Calculations on the (1-10) surface of Cu2ZnSnSe3S (space group P1) (ending in ZnSe over CuSe, from the bulk band edges) with r²SCAN yield a surface ionisation energy of 5.50 eV.
Calculations on the (100) surface of FeRh2S4 (space group Fd-3m) (ending in 2 S over 2 Rh, from the bulk band edges) with r²SCAN yield a surface ionisation energy of 5.64 eV.
Calculations on the (001) surface of YCuI4 (space group C2/m) with r2SCAN+D4 yield a surface ionisation energy of 5.88 eV.
Calculations on Ag3AuS2(02-21) surface (space group #155) (S-terminated, with Ag beneath, from the bulk band edges) with HSE06 yield a surface ionisation energy of 6.22 eV.